{"formula": "orthorhombic CaSc₂O₄", "sg": "Pnma, No. 62", "xc": "r²SCAN+rVV10", "volume of the unit cell [Å³]": 325.6, "number of atoms in the cell": 28}
{"formula": "triclinic PCl₃", "sg": "P1̄, No. 2", "xc": "r²SCAN+rVV10", "conventional cell volume [Å³]": 215.7, "number of formula units Z": 2, "volume per atom [Å³]": 26.97}
{"formula": "triclinic ordered K₂Zn₁.₅Cd₀.₅O₃", "sg": "P1, No. 1", "xc": "MACE-MPA-0 (machine-learned potential)", "unit cell volume [Å³]": 232.3, "number of atoms in the cell": 14, "volume per atom [Å³]": 16.59}
{"formula": "trigonal ZrPtS₃Te", "sg": "P3m1, No. 156", "xc": "rVV10", "unit cell volume (Z = 1) [Å³]": 140.6}
{"formula": "tetragonal Cr₂NiAu", "sg": "P4/mmm, No. 123", "xc": "PET-OMat-S (machine-learned potential)", "unit cell volume (Z = 1) [Å³]": 51.24}
{"formula": "monoclinic ordered CuGa₀.₅Al₀.₅TeSe", "sg": "C2, No. 5", "xc": "DFT (PBEsol)", "volume of the conventional unit cell [Å³]": 385.5, "number of atoms in the cell": 16}
{"formula": "tetragonal ZnNbPt₂", "sg": "P4/mmm, No. 123", "xc": "r²SCAN-L", "unit cell volume [Å³]": 61.86, "number of formula units Z": 1, "volume per atom [Å³]": 15.46}
{"formula": "orthorhombic Ta₃TiNb₁₀Pd₂", "sg": "Pmmm, No. 47", "xc": "DFT (r2SCAN)", "volume of the conventional unit cell [Å³]": 278.6, "number of atoms in the cell": 16}